Computed values

rVV10 predicts that RaIn2Br6 (R3) has a unit cell volume (hexagonal axes) of 1042 Å³, a number of atoms in the cell of 27 and a volume per atom of 38.59 Å³.
r2SCAN meta-GGA predicts that rhombohedral Pt3AuSi6 (R-3m) has a cell volume V (hexagonal axes, 30 atoms) of 492.9 Å³.
SOGGA11 gives monoclinic Ga2Al4N5As (Cm) a conventional cell volume of 295.1 Å³ and a number of formula units Z of 2.
DFT (PBEsol) predicts that cubic TaPtGa (F-43m) has a unit cell volume (12 atoms) of 215.3 Å³.
vdW-DF2 gives 2H-TaTe2 (P63/mmc) a unit cell volume of 189.1 Å³ and a number of formula units Z of 2.
r2SCAN meta-GGA gives cubic Ta3Al3C (Fd-3m) a volume of the conventional unit cell of 1616 Å³ and a number of atoms in the cell of 112.
DFT (PBEsol) gives Li3SbSe4 (P-43m) a volume of the unit cell (8 atoms) of 250.1 Å³.
r2SCAN+rVV10 predicts that cubic AgCoP (F-43m) has a cell volume V (12 atoms) of 180.4 Å³.
DFT (PBEsol) gives tetragonal Fr2PI4Br (I4mm) a cell volume V of 728.5 Å³ and a number of atoms in the cell of 16.
r2SCAN meta-GGA gives monoclinic AgAlSnTe2S2 (C2) a cell volume V of 406.2 Å³, a number of formula units Z of 2 and a volume per atom of 29.01 Å³.
r2SCAN meta-GGA gives tetragonal Pt3NiAl4 (P4/mmm) a conventional cell volume (Z = 1) of 110.2 Å³.
r2SCAN+rVV10 gives tetragonal RbReNCl5 (I4/mmm) a unit cell volume (32 atoms) of 971.5 Å³.
MACE-MPA-0 (machine-learned potential) predicts that hexagonal SrSnSe3 (P63mc) has a volume of the unit cell (10 atoms) of 296.6 Å³.
PET-OMat-S (machine-learned potential) gives hexagonal Ni2P (P-62m) a volume of the conventional unit cell (9 atoms) of 99.95 Å³ and a volume per atom of 11.11 Å³.
DFT (PBE) gives Ta2O5 (I4/mmm) a cell volume V of 269.4 Å³, a number of formula units Z of 2 and a volume per atom of 19.24 Å³.
DFT (PBE) predicts that rhombohedral Na3BS3 (R-3c) has a volume of the conventional unit cell (hexagonal axes, 42 atoms) of 909.7 Å³.
r2SCAN meta-GGA predicts that rhombohedral Rb4BaBi2 (R3m) has a unit cell volume (hexagonal axes, Z = 3) of 1014 Å³.
PET-OMAD-S (machine-learned potential) gives rhombohedral CdMg4S2Se3 (R3m) a unit-cell volume (hexagonal axes) of 752.5 Å³ and a number of formula units Z of 3.
DFT (PBEsol) gives tetragonal ordered Zr0.5Hf0.5Ir3 (P4/mmm) a cell volume V of 121.3 Å³, a number of atoms in the cell of 8 and a volume per atom of 15.16 Å³.
r2SCAN meta-GGA gives orthorhombic Mn3Ni5 (Cmmm) a unit cell volume (Z = 2) of 183.8 Å³ and a volume per atom of 11.49 Å³.
HSE06 hybrid DFT predicts that monoclinic Al4P2Se3 (Cc) has a cell volume V of 834.1 Å³ and a number of atoms in the cell of 36.
SG4 predicts that orthorhombic Ca2PdIn (Cmmm) has a unit cell volume of 193.9 Å³, a number of formula units Z of 2 and a volume per atom of 24.23 Å³.
r2SCAN meta-GGA predicts that tetragonal Zr3Ni4Sb4 (I-42m) has a unit cell volume of 442.4 Å³ and a number of atoms in the cell of 22.
MACE-MPA-0 (machine-learned potential) predicts that rhombohedral Ga2AlB2Sb5 (R3m) has a volume of the unit cell (hexagonal axes, Z = 3) of 747.6 Å³ and a volume per atom of 24.92 Å³.
r2SCAN meta-GGA predicts that orthorhombic ThInH (Cmcm) has a cell volume V of 239.2 Å³ and a number of atoms in the cell of 12.
SCAN predicts that SiPb (F-43m) has a cell volume (Z = 4) of 234.2 Å³.
r2SCAN+U predicts that RaY2NiO5 (Immm) has a unit cell volume of 251.6 Å³ and a number of atoms in the cell of 18.
DFT (PBE) gives gamma-MoC a volume of the conventional unit cell of 20.83 Å³, a number of formula units Z of 1 and a volume per atom of 10.41 Å³.
PET-OMat-S (machine-learned potential) predicts that NbW2Si6 (C222) has a volume of the unit cell (Z = 2) of 251.7 Å³.
DFT (PBEsol) predicts that monoclinic Ag2CdGeTe2Se2 (C2) has a unit cell volume (Z = 2) of 452.4 Å³ and a volume per atom of 28.27 Å³.
r2SCAN meta-GGA gives Ba2Au3Ga4Bi (P-4m2) a cell volume V of 241.6 Å³, a number of atoms in the cell of 10 and a volume per atom of 24.16 Å³.
MACE-MPA-0+D3(BJ) (machine-learned potential) gives rhombohedral In2AlGaZn2O8 (R3m) a cell volume V (hexagonal axes, 42 atoms) of 491.6 Å³.